According to DFT (PBEsol), triclinic Pt2 Ti1 Zr1 (P$\bar{1}$) has a magnetic moment of 0.00 μB per formula unit. At the DFT-LDA level, tetragonal Ce1 Cu2 Ge1 Si1 (I4mm) shows a magnetic moment of 0.40 μB per formula unit. At the r2SCAN meta-GGA level, rhombohedral Co3 Y1 (R$\bar{3}$m) shows a magnetic moment of 3.88 μB per formula unit. According to r2SCAN meta-GGA, orthorhombic B1 Lu1 O3 (Pnma) has a magnetic moment of 0.00 μB per formula unit. At the r2SCAN meta-GGA level, tetragonal Ga1 Mn1 Si1 (I4mm) shows a magnetic moment of 0.00 μB per formula unit. According to r2SCAN+rVV10, C7H6CuMo2N4O7 (P-1) has a magnetic moment of 0.00 μB per formula unit. At the r2SCAN meta-GGA level, Li2(OH)I (Pnma) shows a magnetic moment of 0.00 μB per formula unit. At the HSE06+D3 level, AgCuInGaTe4 (I-4) shows a magnetic moment of 0.00 μB per formula unit. According to r2SCAN+U, orthorhombic Ba1 Np2 O6 Sr1 (Cmmm) has a magnetic moment of 0.00 μB per formula unit. At the r2SCAN meta-GGA level, orthorhombic Cd1 Mg2 S4 Zn1 (Pmn2$_{1}$) shows a magnetic moment of 0.00 μB per formula unit. According to WC, orthorhombic Co3 Ni1 Si4 Ta2 (C222) (remark: doubtful: the smearing may have much effect on the result) has a magnetic moment of 0.00 μB per formula unit. According to DFT-LDA, Sc5Co4Ni (P4/mmm) has a magnetic moment of 0.01 μB per formula unit. According to r2SCAN meta-GGA, orthorhombic F3 Gd1 (Pmmn) (remark: the magnetic order is undecided) has a magnetic moment of 7.0 μB per formula unit. According to r2SCAN meta-GGA, monoclinic Al1 Li3 O5 Si1 (Cm) has a magnetic moment of 0.00 μB per formula unit. According to r2SCAN+U+rVV10, triclinic Fe8 H6 O15 (P1) has a magnetic moment of 0.00 μB per formula unit. According to r2SCAN meta-GGA, tetragonal Sr1 Te2 (I4/mcm) has a magnetic moment of 0.00 μB per formula unit.